Computed values

compound & space group & case & observed & functional & remark & result \\
\hline
GeSb$_{2}$Te$_{4}$ & No. 160 & free-standing 2D crystal, 1 layer thick & - & PBEsol & doubtful & surface electron affinity 4.87 eV \\
GeHfO$_{4}$ & No. 186 & (10$\bar{1}$0) face, film thickness 5.2 Å & - & SCAN & - & surface electron affinity 4.43 eV \\
SnZnSe2 & - & sheet, two layers, parallel, Se over Zn & - & PBE+D3 & doubtful & electron affinity 5.56 eV \\
Nb$_{2}$O$_{5}$ & No. 59 & (010) face, film thickness 12.9 Å & Nb2O5 (phase not stated): surface electron affinity 4.33 eV & PBEsol & - & surface electron affinity 4.60 eV \\
ordered Si$_{0.5}$Ge$_{0.5}$ & No. 15 & (001) face, slab thickness 11.1 Å, H-passivated & - & HSE06@PBE & - & surface electron affinity 3.39 eV \\
rutile HfO$_{2}$ & - & (100) face, film thickness 12.1 Å & HfO2 (phase not stated): surface electron affinity 2.7 eV & SCAN & - & surface electron affinity 3.79 eV \\
As & No. 64 & free-standing 2D crystal, 3 layers thick & - & r2SCAN+D3(BJ) & - & surface electron affinity 4.12 eV \\
BiSnSbTe$_{4}$ & - & free-standing 2D crystal, bilayer, 0° twist, Te over deeper-lying Te & - & rev-vdW-DF2 & doubtful & electron affinity 4.60 eV \\
PtSe$_{2}$ & - & free-standing 2D crystal, 180°-twisted bilayer with Se directly above non-interfacial Se & - & PW91 & doubtful & electron affinity 4.54 eV \\
InGa2As3 & I-4m2 & (100) surface, 6.2 Å film & - & RPBE & - & surface electron affinity 4.32 eV \\
Mg$_{4}$PBr$_{5}$ & No. 189 & (10$\bar{1}$0) face, film thickness 20.4 Å & - & r2SCAN & - & surface electron affinity 2.94 eV \\
Cs$_{2}$GeCl$_{6}$ & - & slab cut parallel to the (111) plane, thickness t ≈ 11 Å & - & PBEsol & - & electron affinity 4.23 eV \\